Computed values

We ran PBE+U on CaV2O6 (space group Fm-3m) and found that its unit cell volume (36 atoms) is 421.9 Å³ and its volume per atom is 11.72 Å³. When Na₂AlGaS₄ (space group I4̄2m, tetragonal) is calculated with SevenNet-l3i5+D3(BJ) (machine-learned potential), the unit cell volume (16 atoms) is 306.3 Å³.